crystal	symmetry	theory	K_0 [GPa]
HfTiLi intermetallic	P4/nmm	PET-OMAD-S (machine-learned potential)	45
copper tin phosphide Cu4SnP10	R3m	r2SCAN	66
CoS	P63mc	r2SCAN	69
Y4Te3Se4	C2/m	r²SCAN+rVV10	51
cesium silver hydride CsAgH3	I4/mmm	PET-OMat-S (machine-learned potential)	10
Y4Ag3In2 intermetallic	C2/m	r2SCAN	64
InGa3Sn	P-1	r2SCAN	41
Ba2SiSe5	Cm	r²SCAN+rVV10	32
Sc6CoRh2 intermetallic	Fmmm	r2SCAN	73
Cd3AlGa2Sb3Te3	Cm	PET-MAD-S 1.6 (machine-learned potential)	42
alpha-VIr	Cmmm	r2SCAN	278
yttrium titanium aluminum nitride Y2Ti4Al3N3	C2/c	r2SCAN	139